| compound | space group | case | functional | remark | result | observed |
|---|---|---|---|---|---|---|
| CaFe(NO)(CN)$_5$·4H$_2$O | P$\bar{1}$ | - | r²SCAN+rVV10 | - | elastic constant (C45) -0.8 GPa; elastic constant (C46) 0.8 GPa; elastic constant (C56) 3.9 GPa | - |
| PtSn3S8 | R-3m | at 600 K | r²SCAN+rVV10 | - | median speed (heat carriers along the worst direction) 1.4 km/s; median lifetime (heat carriers along the worst direction) 36 ps | - |
| W(BO$_3$)$_2$ | C2/m | - | r²SCAN+rVV10 | - | electron mass within layers 0.62 m_e; electron density of states mass 1.0 m_e; effective density of conduction states at 300 K 2.6e+19 per cm³; distance to the next conduction band 0.85 eV; hole mass 1.9 m_e; hole mass within layers 1.3 m_e | - |
| ordered Sn$_{1.5}$GeSi$_{0.5}$N$_4$ | Cm | - | DFT (r2SCAN) | - | lattice constant a 10.46 Å; lattice constant b 6.111 Å; lattice constant c 6.040 Å | - |
| cubic GaN(111)A on a Si(111) substrate, fit 3 | - | - | r²SCAN+rVV10 with HSE06 band edges | - | valence offset (film less substrate) -1.15 eV; conduction offset (film less substrate) 0.735 eV | the interface of GaN with Si: valence band offset 1.8 eV (in size), conduction band offset 0.5 eV (in size) |
| CaLaPdGe2 | C2/m | - | DFT (r2SCAN) | - | unscreened plasma energy of free electrons 2.36 eV; least unscreened plasma energy over polarisations 1.68 eV; lowest plasmon 13.64 eV; sunlight absorbed by an opaque piece 52 %; daylight through a 10 nm film 28 %; width of hyperbolic range 0.00 eV | - |
| Sr2LaNi4Ga2 | C2/m | - | DFT (r2SCAN) | - | volume 21 Å³ per atom | - |
| La$_2$PtCu$_3$Sn$_4$ intermetallic | P$\bar{4}$m2 | 119Sn Mössbauer spectrum | DFT (r2SCAN) | - | mean isomer shift against CaSnO3 or SnO2 1.81 mm/s | - |
| AlInGa2S4Se2 | P1 | - | DFT-PBEsol | doubtful: it relaxed to a cell whose proportions differ from the given one's by over 8% | mean electron mass 0.19 electron masses | - |
| SrCaIrO6 | P-31c | - | hybrid DFT (HSE06) | - | theoretical gap of one spin 1.56 eV | - |
| lithium lutetium ruthenium hydride (LiLuRuH$_6$) | F$\bar{4}$3m | - | DFT-PBEsol | - | hole mass (harmonic mean over directions) 5.095 m_e; shear modulus (Hill average) 56.05 GPa; Young's modulus (Hill average) 136.3 GPa; elastic constant C11 152.2 GPa; elastic constant C12 43.81 GPa | - |
| calcium copper silver phosphide (Ca$_2$Cu$_3$AgP$_4$) | P$\bar{4}$m2 | - | DFT (r2SCAN) | - | absorption of a small sphere in water (400 to 700 nm) 16 μm²/μm³; absorption of a small sphere in water (700 to 1350 nm) 8.0 μm²/μm³ | - |
| SrZnGaAl2 | Imm2 | - | DFT (r2SCAN) | - | states at the Fermi level 0.24 per eV per atom | - |
| ZnAlSbTe | R3m | O$_\text{Sb}$, under the most favorable growth conditions for the defect | r²SCAN+rVV10 with HSE06 band edges | - | formation energy with Fermi level in mid gap 3.06 eV | - |
| HfPt$_2$Ga intermetallic | P6$_3$/mmc | (11$\bar{2}$0) biaxial strain, ε = +1.5% | PET-OMAD-S (machine-learned potential) | without LO-TO splitting | top optical phonon 220 cm⁻¹ | - |
| FeCoNiAl intermetallic | F$\bar{4}$3m | - | DFT (r2SCAN) | - | magnetisation 1.33 T; spin polarisation at Fermi level -39 % | - |
| calcium gallium antimonide (Ca$_6$GaSb$_2$) | P$\bar{6}$2m | - | r²SCAN+rVV10 | - | bulk modulus 38 GPa | - |
| lutetium technetium oxide (Lu$_5$Tc$_2$O$_{12}$) | C2/m | - | DFT (r2SCAN) | - | electron mass (at 2° from a) 1.4 m_e; electron mass (along b) 3.7 m_e; electron mass (at 2° from the normal to the ab plane) 9.1 m_e | - |
| palladium platinum telluride (PdPtTe$_4$) | P2/m | - | r²SCAN+rVV10 | - | elastic constant (C44) 45.3 GPa; elastic constant (C55) 29.4 GPa; elastic constant (C66) 30.2 GPa; elastic constant (C15) 1.0 GPa; elastic constant (C25) -15.3 GPa; elastic constant (C35) 18.4 GPa | - |
| Rb$_2$B$_2$S$_7$ | C2/c | - | r²SCAN+rVV10 | - | volume 24 Å³ per atom | - |
| amorphous 59TiO$_2$-41SiO$_2$ (mol%) | - | - | r²SCAN+rVV10 | a learned potential made the glass | density 3.016 g/cm³; Young's modulus 77.321 GPa; mean coordination of the cations 4.631; mean bond length 1.788 Å; formation energy -3.126 eV/atom | - |
| ordered ZrSiTe$_{0.5}$Se$_{0.5}$ | P4mm | - | DFT (r2SCAN) | - | states at Fermi level with spin-orbit coupling 0.15 per eV per atom | - |
| Sc$_3$As$_2$Te | I4/mmm | - | DFT (r2SCAN) | - | resistivity at 300 K 21 μΩ cm | - |
| silver copper selenide (AgCuSe$_3$) | C2/c | - | PBEsol+DMFT at 600 K with a fixed double counting, paramagnetic | - | paramagnet's gap by DMFT 0.0 eV; mass enhancement by DMFT 1.00; electronic heat capacity coefficient γ by DMFT, per formula unit 4.6 mJ/(mol K²); largest instantaneous local moment along one axis by DMFT 0.33 μB; paramagnet's largest lasting local moment along one axis by DMFT 0.01 μB | - |